First-principles data

At the hybrid DFT (HSE06) level, C8H16FeN4Na2O4S2 (space group P2_1/c, monoclinic) shows a computed Eg (1L) of 5.07 eV.